DFT results

Crystal, Symmetry, Functional, Magnetic moment per formula unit [μB]
CsHgRuBr₆, #5, r2SCAN+rVV10, 1.00
VMnSi₄, #65, r2SCAN, 0.00
WN₂ (tungsten dinitride), #227, r2SCAN, 0.00
CuAlS₂ (copper aluminum disulfide), #8, HSE06+D3, 0.00